Simulation summary

B2 YMg (space group #221) / LDA / unit cell volume: 50.84 Å³ / number of formula units Z: 1
Zr3B4 (space group #71) / SOGGA11 / unit cell volume: 172.7 Å³ / number of atoms in the cell: 14
Ag2CuSn (space group #11) / r²SCAN / unit cell volume: 138.6 Å³ / number of atoms in the cell: 8
matlockite-type barium fluoride iodide / GGA-PBE / unit cell volume: 182.2 Å³ / number of formula units Z: 2 / volume per atom: 30.37 Å³
La2ZnNiS6 (space group #7) / r2SCAN+rVV10 / unit cell volume: 1706 Å³ / number of formula units Z: 8
La2OSe2 (space group Cmc21) / GGA-PBEsol / unit cell volume: 485.3 Å³ / number of formula units Z: 4
Ni3O2(AsO4) (space group #2) / r2SCAN+U / unit cell volume: 207.6 Å³ / number of formula units Z: 2
SrAs2 (space group #11) / r²SCAN / unit cell volume: 155.8 Å³ / number of atoms in the cell: 6 / volume per atom: 25.97 Å³
rock-salt caesium chloride / PBE+D3(BJ) / unit cell volume (Z = 4): 337.7 Å³ / volume per atom: 42.21 Å³
CuPtO2 (space group #12) / r²SCAN / unit cell volume (Z = 2): 106.9 Å³
HfTiNb2Co2Si4 (space group #8) / HSE / unit cell volume: 282.8 Å³ / number of atoms in the cell: 20
orthorhombic palladium monosilicide / SevenNet-0 (machine-learned potential) (remark: doubtful: it relaxed to a cell whose proportions differ from the given one's by over 8%) / unit cell volume (Z = 4): 118.5 Å³